* ZnC2O4·2H2O (C2/c): r2SCAN+rVV10 unit-cell volume 463.3 Å³, number of formula units Z 4